First-principles data

Task: estimate the PBEsol + spin-orbit coupling result for Y2Ga2Te (yttrium gallium telluride) (R-3m, rhombohedral).
Answer: ωp (E ∥ a) 2.6 eV and c-axis plasma frequency 2.9 eV

Task: estimate the r²SCAN result for Ho(CH3ON)2(HCO2)3 (C2, monoclinic).
Answer: vibrational Helmholtz energy A_vib at 50 K 184 meV/atom, vibrational Helmholtz energy A_vib at 100 K 183 meV/atom, vibrational Helmholtz energy A_vib at 200 K 174 meV/atom, vibrational Helmholtz energy A_vib at 298 K 161 meV/atom, vibrational Helmholtz energy A_vib at 600 K 98 meV/atom and vibrational Helmholtz energy A_vib at 1000 K -26 meV/atom

Task: estimate the r2SCAN shifted to the HSE06 gap result for TlEuMo2O8 (P4/nnc).
Answer: zero-frequency electronic refractive index 2.03, ε∞ 4.14, refractive index at 589 nm 2.10, optical anisotropy Δn in the long-wavelength limit 0.012, refractive-index anisotropy at 589 nm 0.003 and Abbe number (νd) 17

Q: What does r²SCAN give for the Nb-Mn-Ru compound Nb2MnRu (Fm-3m, cubic)?
A: The CIE L* is 84, the a* value is 0.00, the CIELAB b* is 2 and the CIE 1976 a,b chroma is 2.

Task: estimate the PBEsol result for Ga2SiSe (I-42d, tetragonal) (-1% biaxial strain in the (100) plane).
Answer: volume per atom 22.7 A^3/atom

Q: What does r²SCAN give for Re4Ge7 (P-4c2)?
A: The electron effective mass is 1.70 m₀.

Task: estimate the rVV10 result for Mg2Sb3As (C2, monoclinic).
Answer: formation enthalpy -0.19 eV/atom

Task: estimate the r2SCAN+D3(BJ)-ATM result for the Pd-Cu-Sn compound Pd4Cu3Sn2 (C2/m, monoclinic) (+2% biaxial strain in the (100) plane) (remark: doubtful).
Answer: total energy per atom referenced to zero strain 9.246 meV/atom

Task: estimate the HSE06 + spin-orbit coupling result for holes in Rb3ScCl6 (Fm-3m).
Answer: max. power factor/τ (T = 300 K) 19 ×10¹⁰ W/(m K² s), max. power factor/τ (T = 600 K) 23 ×10¹⁰ W/(m K² s) and max. power factor/τ (T = 900 K) 24 ×10¹⁰ W/(m K² s)

Task: estimate the r²SCAN result for an isolated Ru impurity in Co2B (cobalt boride) (I4/mcm, tetragonal) (remark: it replaces Co; with a chemical potential of 0.0 eV for the replaced atom).
Answer: dissolution energy from the elemental solute 0.51 eV

Task: estimate the HSE06 result for Hf(La) in NaCl-type LaP.
Answer: (0/+) CTL above the VBM 0.13 eV and (0/+) CTL below the CBM 0.00 eV

Q: What does r²SCAN give for Ca6RuO8 (calcium ruthenium oxide) (Fm-3m, cubic)?
A: The magnitude of CQ(Ru) is 190 MHz and the highest Ru NQR frequency is 57.1 MHz.

Q: What does r²SCAN give for SrGe2O5 (Cmce, orthorhombic)?
A: The strongest IR peak position is 662 cm⁻¹, the maximum IR mode intensity is 582 km/mol, the total infrared intensity is 5143 km/mol and the highest polar LO phonon frequency is 897 cm⁻¹.

Task: estimate the r²SCAN result for Mg2RuIrP2 (magnesium ruthenium iridium phosphide) (Ibam, orthorhombic).
Answer: real relative permittivity (n² − k²) at 633 nm 3.4 and ε2 at 633 nm 9.4

Q: What does r2SCAN+rVV10 give for Sc4SiS2 (R-3m, rhombohedral)?
A: The net magnetic moment μ is 0.21 μB/atom.

Q: What does r²SCAN give for the La-Cu-Zn compound La6Cu2Zn (Immm, orthorhombic)?
A: The volume per atom is 29.7 A^3/atom.

Task: estimate the rev-vdW-DF2 result for Ac2SiCl2 (P-3m1).
Answer: volume per atom 31.1 A^3/atom

Q: What does r²SCAN give for LaCu2GaSi (lanthanum copper gallium silicide) (I4mm, tetragonal)?
A: The intraband plasma frequency is 5.48 eV, the Fermi-surface rms average of vF is 7.44 ×10⁵ m/s, the interconnect figure of merit ρλ is 12.8 ×10⁻¹⁶ Ω m², the lowest Drude plasma frequency is 5.14 eV, the maximum plasma frequency is 6.09 eV and the product of resistivity and electron mean free path along the most favourable axis is 11.1 ×10⁻¹⁶ Ω m².

Q: What does r²SCAN give for the Ni-Mn-Al compound Ni2MnAl (I4/mmm, tetragonal)?
A: The avg. Bader charge (Ni) is -1.15 e, the avg. Bader charge (Mn) is 0.55 e and the avg. Bader charge (Al) is 1.75 e.

Task: estimate the HSE06 result for the (331) surface of Cs2SnI6 (cesium tin iodide) (Fm-3m, cubic) (top layer CsI3, then Sn, from the bulk band edges).
Answer: surface electron affinity 5.28 eV

Task: estimate the r2SCAN+rVV10 result for As–P–Te–Se glass (18 at.% As, 9 at.% P, 21 at.% Te and 52 at.% Se) (remark: a learned potential made the glass; this method failed its lab check; its conductivities tend to be low).
Answer: thermal conductivity at 300 K from Allen-Feldman theory 0.137 W/m-K and thermal diffusivity D at T = 300 K 0.106 mm²/s

Q: What does r2SCAN+U give for KNi2O4 (P-1)?
A: The energy above the convex hull is 45 meV/atom and the ρ_calc is 4.17 g/cc.

Task: estimate the HSE06 result for Cu3AsSe2S2 (C2, monoclinic).
Answer: theoretical VBM–CBM gap 0.29 eV

Q: What does PBEsol+DMFT at 600 K with a fixed double counting give for the Nb-Cr-Al compound NbCr4Al7 (P4/mmm, tetragonal) (double counting: fixed, bands: pbesol, kelvin: 600)?
A: The spectral weight on magnetic ions normalised to the total at the poorer edge of the DMFT energy gap, assigned 0 if there is no gap or a broad band sets it is 0.00 %.